First-principles data

formula	space group	theory	result
trigonal MgGeSe2	P-3m1	r²SCAN	average Bader volume of Mg 6.2 Å^3; average Bader volume of Ge 18.1 Å^3; average Bader volume of Se 31.8 Å^3
triclinic C12H24MgO2	P-1	r2SCAN+rVV10	average Bader volume of Mg 6.5 Å^3; average Bader volume of H 6.6 Å^3; average Bader volume of C 9.4 Å^3; average Bader volume of O 12.8 Å^3
IrPt3Si4	Pm	r²SCAN	average Bader volume of Ir 19.6 Å^3; average Bader volume of Pt 19.6 Å^3; average Bader volume of Si 10.0 Å^3
rhombohedral Ag3Zn8Ga2	R-3m	r²SCAN	average Bader volume of Ag 19.2 Å^3; average Bader volume of Zn 14.7 Å^3; average Bader volume of Ga 17.4 Å^3
tetragonal Y2Pt4Zn3Ga	P-4m2	r²SCAN	average Bader volume of Y 15.5 Å^3; average Bader volume of Pt 24.0 Å^3; average Bader volume of Zn 13.1 Å^3; average Bader volume of Ga 14.4 Å^3
cubic GaAlSn	F-43m	r²SCAN	average Bader volume of Ga 23.2 Å^3; average Bader volume of Al 13.8 Å^3; average Bader volume of Sn 32.4 Å^3
orthorhombic Y3In5	Cmmm	r²SCAN	average Bader volume of Y 18.1 Å^3; average Bader volume of In 30.2 Å^3
TiNi4Cu	F-43m	r²SCAN	average Bader volume of Ti 9.7 Å^3; average Bader volume of Ni 11.8 Å^3; average Bader volume of Cu 12.6 Å^3